Simulation summary

MACE-MPA-0 (machine-learned potential) predicts that GeSi5N8 [Pm] has a cell volume V of 152.7 Å³, a number of formula units Z of 1 and a volume per atom of 10.90 Å³.
PBE predicts that YAlO3 (yttrium orthoaluminate) [R-3c] has a unit-cell volume (hexagonal axes) of 310.2 Å³, a number of atoms in the cell of 30 and a volume per atom of 10.34 Å³.
r2SCAN+SOC gives Ta5VPd4 [Cmmm] a volume of the conventional unit cell (20 atoms) of 324.6 Å³.
SOGGA11 gives Sr4ZnCdBi4 [Cm] a volume of the conventional unit cell of 745.4 Å³ and a number of formula units Z of 2.
PBEsol predicts that Sc4AsTe3Se [Cm] has a volume of the conventional unit cell (Z = 2) of 442.2 Å³.
SevenNet-l3i5 (machine-learned potential) gives CuIn3 [I4/mmm] a unit cell volume of 181.9 Å³, a number of formula units Z of 2 and a volume per atom of 22.74 Å³.
optPBE-vdW predicts that W3Ta2TiAl2 [Pm] has a unit-cell volume of 131.3 Å³ and a number of formula units Z of 1.
MACE-MPA-0 (machine-learned potential) gives BaSe3 (barium triselenide) [P-42_1m] a unit cell volume (Z = 2) of 236.2 Å³ and a volume per atom of 29.53 Å³.
r2SCAN predicts that HgMoO4 (mercury(II) molybdate) [C2/c] has a volume of the conventional unit cell (24 atoms) of 331.0 Å³.
r2SCAN gives K2VSeO5F [P21/c] a volume of the unit cell (Z = 4) of 710.4 Å³.
r2SCAN+rVV10 predicts that CrF6 (chromium hexafluoride) [R-3] has a unit cell volume (hexagonal axes, 21 atoms) of 245.4 Å³.
r2SCAN gives LuTaO4 [I41/a] a unit cell volume (24 atoms) of 286.5 Å³ and a volume per atom of 11.94 Å³.
r2SCAN+U predicts that Ba2CuMgNi2F14 [P-1] has a cell volume of 504.0 Å³ and a number of atoms in the cell of 40.
HISS gives Ru2CoAl3 [Cmmm] a unit cell volume (Z = 2) of 148.9 Å³ and a volume per atom of 12.41 Å³.
r2SCAN predicts that Th2HfPt3Sn3 [Imm2] has a unit cell volume of 442.1 Å³ and a number of formula units Z of 2.
r2SCAN gives HfTi2Zn2Al2 [C2/m] a unit cell volume (Z = 4) of 455.6 Å³.
LDA predicts that HgHfBr6 [R-3] has a volume of the conventional unit cell (hexagonal axes) of 649.6 Å³, a number of formula units Z of 3 and a volume per atom of 27.07 Å³.
PET-OMAD-S (machine-learned potential) gives ZrSn3O8 [Immm] a conventional cell volume of 296.2 Å³ and a number of formula units Z of 2.
LDA gives HfBi3 [Cmcm] a unit-cell volume (Z = 4) of 428.6 Å³.
PBEsol predicts that Fe3Ir2PdNi6 [Pmm2] has a cell volume V (12 atoms) of 140.3 Å³ and a volume per atom of 11.69 Å³.
rSCAN predicts that LaFeGe3 [I4mm] has a unit cell volume (10 atoms) of 187.3 Å³ and a volume per atom of 18.73 Å³.
MS-PBEl gives SrZn4Ge3 [P4/mmm] a unit cell volume of 155.2 Å³, a number of atoms in the cell of 8 and a volume per atom of 19.41 Å³.
r2SCAN predicts that Co7Ge [Cmce] has a unit cell volume of 357.4 Å³ and a number of atoms in the cell of 32.
r2SCAN+D3(BJ) predicts that BaAgF6 [C2/m] has a unit cell volume (16 atoms) of 235.5 Å³.